Computed values

SCAN+rVV10 run on tetragonal Al5Mn2Mo (I4/mmm, No. 139), -4.5% uniaxial strain along [100] finished: magnetization M = 0.7 μ_B/atom
r2SCAN+rVV10 with HSE06 band edges run on orpiment (As2S3), substitutional fluorine on the sulfur site (F_S), site 4e at 0.06 0.71 0.12, in the growth that favours it most finished: defect formation energy at the valence band maximum (q = +1) = -0.11 eV, defect formation energy at the valence band maximum (q = 0) = 1.19 eV, defect formation energy at the valence band maximum (q = -1) = 3.11 eV